Calculated properties

PdCuO2 (#166) by LDA → bulk modulus B_0 201 GPa
Ga7AlP8 (#216), antisite P on the Ga sublattice, on the 4a site, fractional coordinates 0, 0, 0 by r2SCAN with HSE06 band edges → no. of unpaired electrons for defect charge +2 0.00, no. of unpaired electrons for defect charge +1 1, no. of unpaired electrons for defect charge 0 0.00, no. of unpaired electrons for defect charge -1 1
CaPbSn2Cl8 (#2) by r2SCAN+rVV10 → energy above the convex hull 51 meV per atom, energy of cohesion 3.52 eV per atom, density ρ 3.63 g/cm^3, formation energy E_f calculated with spin–orbit coupling (SOC) -1.595 eV per atom
HfSe3 (001) (P21/m) on an In4Sn3O12 (001) (P-1) substrate by r2SCAN+rVV10 with HSE06 band edges → VBO (film − the substrate) 2.10 eV, CBO (film − the substrate) 0.15 eV
CaF2 (#225), calcium divacancy by HSE06 (remark: v_Ca–v_Ca(-4) may not be converged) → defect magnetic moment μ in the q = -4 state 0 μB
Sr2GeSbAs (P21/m) by r2SCAN+rVV10 → imaginary part of the dielectric constant due to interband transitions at 3 eV 12, imaginary part of the dielectric constant due to interband transitions at 5 eV 8.3
CuAt (#87) by r2SCAN shifted to the HSE06 gap with spin–orbit coupling → theoretical absorption onset energy minus bandgap 0.13 eV, lowest photon energy with direct absorption coefficient α_dir ≥ 10 μm⁻¹ 1.31 eV, α at 589 nm (direct transitions only) 13 per μm, ideal PCE at 0.5 μm absorber thickness (direct transitions only) 26.6 %
InAlWO6 (#163) by r2SCAN+D3(BJ) → softest optical mode frequency at q = 0 (negative if unstable) 106.2 cm^-1, ⟨ε_∞⟩ 4.594, long-wavelength index of refraction (isotropic average) 2.143, refractive index difference n_e − n_o -0.110
LiTlCl4 (#12), two-dimensional crystal, 1L by HSE06+D3 → cleavage energy E_cl 0.14 J/m2
Cu8Au2Ge (#12) by r2SCAN → copper 3d density of states at the Fermi energy per eV per copper atom 0.11, gold 5d density of states at the Fermi energy per eV per gold atom 0.084, germanium 4s density of states at the Fermi energy per eV per germanium atom 0.061, germanium 4p density of states at the Fermi energy per eV per germanium atom 0.70
Na2S2O3 (#14) by r2SCAN → square root of the per-axis mean-square displacement (MSD) of Na at 0 K 0.072 Å, square root of the per-axis mean-square displacement (MSD) of S at 0 K 0.055 Å, square root of the per-axis mean-square displacement (MSD) of O at 0 K 0.069 Å
FeRhP6 (#12) by r2SCAN → d ln μ/d ln V of the magnetic moment μ 5.30, hydrostatic bulk modulus 139 GPa